Simulation summary

Within DFT (r2SCAN), Hf2RhPt (Cmcm) is found to have a volume per atom of 18.1 A^3/atom.